Simulation summary

r2SCAN predicts that La3Sn in P63/mmc has a unit-cell volume (Z = 2) of 258.3 Å³ and a volume per atom of 32.29 Å³.
MACE-MPA-0+D3(BJ) (machine-learned potential) predicts that Sb2Te3 in Pnma has a cell volume V (20 atoms) of 648.8 Å³.
r2SCAN gives Ba2PtZn7 in P-4m2 a unit cell volume (Z = 1) of 215.8 Å³.
PBE predicts that HfTi2VS8 in Pmmm has a cell volume V (Z = 1) of 243.4 Å³.
r2SCAN predicts that sodium aluminum molybdate in #164 has a cell volume of 166.7 Å³ and a number of formula units Z of 1.
r2SCAN+rVV10 gives Sr2AgAsI2 in P63/mmc a unit cell volume (12 atoms) of 409.4 Å³.
r2SCAN+U gives MoSbO4 in #9 a unit cell volume of 321.8 Å³ and a number of formula units Z of 4.
LDA predicts that antifluorite magnesium germanide in #225 has a volume of the unit cell of 252.0 Å³ and a number of atoms in the cell of 12.
PBEsol+D3(BJ) gives Cd4STe3 in #215 a cell volume V of 246.1 Å³ and a number of formula units Z of 1.
r2SCAN+rVV10 predicts that bismuth monoiodide in #11 has a conventional cell volume (16 atoms) of 658.2 Å³.
PBE gives CdCoO2 in #47 a volume of the conventional unit cell (Z = 1) of 47.70 Å³ and a volume per atom of 11.93 Å³.
r2SCAN gives IrAg2CuAl4 in #156 a cell volume V (8 atoms) of 125.6 Å³.